formula & space group & method & unit-cell volume [Å³] & number of atoms in the cell \\
\hline
AlPSnS & P3m1 & PET-OMat-S+D3(BJ) (machine-learned potential) & 93.25 & 4 \\